First-principles data

compound & space group & method & remark & result \\
\hline
CdHg2Te2S & #36 & HSE06+D3 & - & cell volume V 725.8 Å³; number of formula units Z 4; volume per atom 30.24 Å³ \\
HoPtIn & P-62m & r2SCAN & - & cell volume 192.1 Å³; number of formula units Z 3 \\
Cs2TlYI6 & P21/c & r2SCAN+rVV10 & - & cell volume V 939.8 Å³; number of atoms in the cell 20 \\
GaSbO4 & #12 & optB88-vdW & - & cell volume 318.9 Å³; number of atoms in the cell 24 \\
SnMg4S3Se2 & #44 & r2SCAN & - & unit-cell volume 406.6 Å³; number of formula units Z 2 \\
Al2NiMo & #123 & TM & - & volume of the conventional unit cell 53.67 Å³; number of formula units Z 1 \\
BiHo3N & #221 & r2SCAN & - & volume of the conventional unit cell (Z = 1) 108.9 Å³ \\
ordered Sn1.5Ge0.5C & #156 & PET-OMAD-S (machine-learned potential) & - & volume of the unit cell 116.5 Å³; number of atoms in the cell 6 \\
FeOF & #10 & r2SCAN+U & - & unit cell volume 327.9 Å³; number of formula units Z 10 \\
In4Ni4Eu3 & #217 & MACE-MPA-0 (machine-learned potential) & - & unit cell volume 495.0 Å³; number of formula units Z 2 \\
Sn16Mg15CaO48 & #146 & r2SCANh & - & unit-cell volume (hexagonal axes, 240 atoms) 2714 Å³ \\
SiTe2 & Pa-3 & OFR2 & - & cell volume V 306.4 Å³; number of atoms in the cell 12; volume per atom 25.53 Å³ \\
In2GaTe2Se & Imm2 & PET-OMAD-S (machine-learned potential) & - & unit cell volume 312.4 Å³; number of atoms in the cell 12 \\
Pb6C5Ge & #8 & PET-OMat-S (machine-learned potential) & - & conventional cell volume 509.0 Å³; number of atoms in the cell 24 \\
Nb6RuAu & Pm-3 & mBEEF & - & unit-cell volume (Z = 1) 135.6 Å³; volume per atom 16.95 Å³ \\
Zr4AsTe5 & #166 & r2SCAN & - & unit cell volume (hexagonal axes, Z = 3) 850.2 Å³ \\
Ir2K6O9 & #63 & r2SCAN & - & unit cell volume 1201 Å³; number of formula units Z 4 \\
NdIrP & I41md & r2SCAN & - & cell volume (Z = 4) 236.7 Å³; volume per atom 19.73 Å³ \\
Zn4Yb8Ba5O21 & #87 & r2SCAN & - & unit cell volume (Z = 2) 1048 Å³ \\
InGaAsBi & #115 & PET-OMat-S (machine-learned potential) & - & volume of the unit cell 252.8 Å³; number of atoms in the cell 8; volume per atom 31.60 Å³ \\
C16H15N3O & #4 & r2SCAN+rVV10 & - & volume of the unit cell 630.7 Å³; number of formula units Z 2 \\
AgPd(IO3)3 & P-1 & LDA & - & unit-cell volume (Z = 2) 400.1 Å³ \\
full-Heusler FeCo2Ge & - & MS2 & - & unit cell volume (16 atoms) 184.0 Å³ \\
CoSi & #62 & PBEsol & - & unit cell volume (Z = 4) 90.06 Å³ \\
LiSbTiSnO6 & R3 & MACE-MPA-0 (machine-learned potential) & - & unit cell volume (hexagonal axes) 368.2 Å³; number of formula units Z 3 \\
La2Au2InBi & I-42d & PBE & - & cell volume (24 atoms) 708.2 Å³; volume per atom 29.51 Å³ \\
LiIr2Ge & Fm-3m & r2SCAN & - & unit cell volume 204.0 Å³; number of formula units Z 4; volume per atom 12.75 Å³ \\
Mo5Ti & #65 & optB88-vdW & - & volume of the conventional unit cell (Z = 2) 190.5 Å³ \\
Al9Nb3Ti4 & #123 & PBEsol & - & unit cell volume (16 atoms) 255.1 Å³ \\
NbCr3Cu2O8 & #186 & PBE+U & - & unit-cell volume (28 atoms) 310.8 Å³ \\
TaW2C2 & Immm & LDA & - & conventional cell volume 117.4 Å³; number of atoms in the cell 10 \\
Mg2NiTe3 & P6322 & r2SCAN & not the ground state; doubtful & unit cell volume (12 atoms) 285.8 Å³ \\